DFT results

Al$_{5}$N$_{3}$As$_{2}$ [I-4m2, #119]
functional: DFT (PBE)
unit cell volume (20 atoms): 294.5 Å³

Na$_{2}$CuCoF$_{6}$ [P2$_{1}$/c, #14]
functional: r2SCAN meta-GGA
cell volume: 226.6 Å³
number of formula units Z: 2
volume per atom: 11.33 Å³

Cd$_{4}$Hg$_{3}$S$_{2}$Se$_{5}$ [R3m, #160]
functional: PET-OMat-S (machine-learned potential)
conventional cell volume (hexagonal axes, 42 atoms): 978.3 Å³
volume per atom: 23.29 Å³

ordered CuIn$_{0.5}$Ga$_{0.5}$O$_{2}$ [P-3m1, #164]
functional: DFT-LDA
cell volume: 95.41 Å³
number of atoms in the cell: 8

Mg$_{10}$InPb [P-62m, #189]
functional: DFT (PBE)
volume of the unit cell: 283.9 Å³
number of formula units Z: 1

Mn$_{3}$PdPt$_{4}$ [Cmmm, #65]
functional: r2SCAN meta-GGA
conventional cell volume (Z = 2): 236.8 Å³

Ag$_{2}$SnSe$_{3}$ [Imm2, #44]
functional: MACE-MPA-0 (machine-learned potential)
unit-cell volume: 344.3 Å³
number of formula units Z: 2
volume per atom: 28.69 Å³

ScCuSe2 [P-421m]
functional: DFT (PBEsol)
conventional cell volume: 155.5 Å³
number of atoms in the cell: 8

AgIn$_{3}$Se$_{5}$ [P1, #1]
functional: r2SCAN+rVV10
cell volume: 251.5 Å³
number of atoms in the cell: 9

BaSrCuGa [R3m, #160]
functional: HSEsol
unit cell volume (hexagonal axes): 428.1 Å³
number of formula units Z: 3

Ga5Al3Sb4As4 [Amm2]
functional: HSE06 hybrid DFT
cell volume: 829.8 Å³
number of formula units Z: 2
volume per atom: 25.93 Å³

RbGaSbH [P3m1]
functional: HSE06 hybrid DFT
unit-cell volume: 106.6 Å³
number of atoms in the cell: 4

Cs$_{2}$LiAgCl$_{4}$ [P4mm, #99]
functional: r2SCAN meta-GGA
unit-cell volume (8 atoms): 241.2 Å³

ordered In$_{0.25}$Al$_{0.75}$As [Amm2, #38]
functional: r2SCAN meta-GGA
conventional cell volume (16 atoms): 386.7 Å³

ZrCl$_{3}$ [C2/m, #12]
functional: r2SCAN+rVV10
unit cell volume: 405.9 Å³
number of atoms in the cell: 16

FeNi$_{2}$ZnN [P4/mmm, #123]
functional: r2SCAN meta-GGA
cell volume V (5 atoms): 53.05 Å³

CaN2Sn [I-42d]
functional: HSE06 hybrid DFT
unit-cell volume: 253.1 Å³
number of atoms in the cell: 16

InCdBiBr$_{6}$ [P312, #149]
functional: r2SCAN+SOC
unit cell volume: 326.8 Å³
number of formula units Z: 1

MgB9N [R-3m]
functional: r2SCAN meta-GGA
unit cell volume (hexagonal axes, Z = 6): 519.4 Å³

Fe$_{3}$Ir$_{3}$Co$_{8}$ [Cmmm, #65]
functional: MACE-MPA-0 (machine-learned potential)
cell volume V: 338.4 Å³
number of formula units Z: 2

scheelite-type SrWO$_{4}$
functional: DFT (PBEsol)
conventional cell volume (Z = 4): 346.6 Å³

ScZrC [P4/nmm, #129]
functional: r2SCAN meta-GGA
volume of the unit cell (6 atoms): 102.3 Å³

K$_{2}$TeBr$_{3}$Cl$_{3}$ [Cm, #8]
functional: MACE-MPA-0 (machine-learned potential)
unit cell volume: 625.3 Å³
number of atoms in the cell: 18

Rb$_{2}$MgF$_{2}$I$_{2}$ [I4/mmm, #139]
functional: r2SCAN meta-GGA
conventional cell volume (Z = 2): 375.4 Å³
volume per atom: 26.81 Å³

In$_{3}$Nb$_{4}$O$_{8}$ [P-6m2, #187]
functional: r2SCAN+rVV10
unit cell volume (15 atoms): 215.9 Å³
volume per atom: 14.39 Å³

ScWO$_{4}$ [Cmmm, #65]
functional: r2SCAN+U
unit cell volume: 140.4 Å³
number of formula units Z: 2

Ti2ZrTaGe4Si4 [C222, No. 21]
functional: DFT (PBEsol)
unit cell volume (24 atoms): 367.9 Å³

TiSi [Cmmm, #65]
functional: DFT (PBE)
cell volume V (4 atoms): 58.42 Å³

Sr6ScGa(BO3)6 [R-3]
functional: r2SCAN meta-GGA
volume of the unit cell (hexagonal axes): 1141 Å³
number of atoms in the cell: 96

CsTlIn$_{2}$ICl$_{3}$ [Cm, #8]
functional: r2SCAN meta-GGA
cell volume: 1182 Å³
number of atoms in the cell: 32

ZrTa$_{2}$O$_{6}$ [Pbcn, #60]
functional: HSE06 hybrid DFT
volume of the unit cell: 430.2 Å³
number of atoms in the cell: 36

MoCr$_{2}$AlC$_{2}$ [P6$_{3}$/mmc, #194]
functional: r2SCAN+rVV10
unit cell volume: 137.1 Å³
number of formula units Z: 2
volume per atom: 11.42 Å³